Calculated properties

At the r²SCAN0 level, matlockite-type CaClF shows a unit cell volume (Z = 2) of 102.0 Å³.
According to DFT-PBEsol, TiTa5 in C2/m has a unit cell volume of 209.5 Å³ and a number of atoms in the cell of 12.
At the r²SCAN+rVV10 level, La4Ac in R-3m shows a volume of the conventional unit cell (hexagonal axes) of 566.1 Å³, a number of formula units Z of 3 and a volume per atom of 37.74 Å³.
According to DFT-PBEsol, Li8SnPbO8 in Amm2 has a unit-cell volume of 385.4 Å³ and a number of formula units Z of 2.
According to r²SCAN+rVV10, CsIF6 in R-3 has a cell volume (hexagonal axes) of 429.1 Å³, a number of formula units Z of 3 and a volume per atom of 17.88 Å³.
According to TM, HgSiO3 in R-3c has a unit cell volume (hexagonal axes) of 288.9 Å³ and a number of atoms in the cell of 30.
According to r²SCAN+D3(BJ), BaPt2BAs in I4mm has a conventional cell volume (Z = 2) of 197.9 Å³.
At the PET-MAD-S 1.6 (machine-learned potential) level, Al5GaAs6 in P31m shows a cell volume V (12 atoms) of 275.2 Å³.
According to r²SCAN+rVV10, NbTe3I in P-1 has a unit cell volume of 698.6 Å³, a number of atoms in the cell of 20 and a volume per atom of 34.93 Å³.
According to DFT-r2SCAN, La2NiScO6 in P21/c has a unit cell volume of 246.0 Å³ and a number of atoms in the cell of 20.
According to DFT-r2SCAN, NaPO3 in C2/c has a cell volume (Z = 12) of 786.6 Å³ and a volume per atom of 13.11 Å³.
At the r²SCANh level, Ca2SiS4 in Fd-3m shows a volume of the unit cell (Z = 8) of 1254 Å³.
At the r²SCAN+SOC level, TaVMoGa4 in I-4m2 shows a cell volume of 210.9 Å³, a number of formula units Z of 2 and a volume per atom of 15.06 Å³.
According to PET-OMat-S (machine-learned potential), ScTaMo4 in C2/m has a unit-cell volume (12 atoms) of 202.1 Å³.
According to MACE-MPA-0 (machine-learned potential), Ca3CdO4 in Cmmm has a volume of the conventional unit cell of 223.2 Å³ and a number of formula units Z of 2.
At the DFT-r2SCAN level, PbHf(BO3)2 in R-3 shows a volume of the unit cell (hexagonal axes) of 369.0 Å³, a number of formula units Z of 3 and a volume per atom of 12.30 Å³.
At the HSE06+D3 level, BiGaSe3 in Pm shows a unit-cell volume of 270.7 Å³ and a number of formula units Z of 2.
At the DFT-HSE06 level, Bi3Cu9Cd3SnS13 in R3 shows a unit cell volume (hexagonal axes) of 1835 Å³ and a number of atoms in the cell of 87.
At the PBEsol+D3 level, C23H11F5Se2S2 in P-1 shows a unit cell volume (Z = 2) of 956.8 Å³ and a volume per atom of 11.13 Å³.
At the DFT-r2SCAN level, LiMgPt2Sb2 in P-4m2 shows a volume of the conventional unit cell of 120.7 Å³ and a number of atoms in the cell of 6.
At the DFT-PBEsol level, ordered KAlSe0.5S0.5Te in C2 shows a cell volume V of 497.4 Å³ and a number of atoms in the cell of 16.
According to r²SCAN+SOC, Y2SnC in R-3m has a volume of the unit cell (hexagonal axes) of 269.4 Å³ and a number of formula units Z of 3.
At the DFT-PBEsol level, NiAg2Cu4 in R3m shows a volume of the unit cell (hexagonal axes) of 269.9 Å³ and a number of formula units Z of 3.
According to DFT-HSE06, Mg2MoO5 in Cmcm has a unit cell volume of 377.7 Å³, a number of formula units Z of 4 and a volume per atom of 11.80 Å³.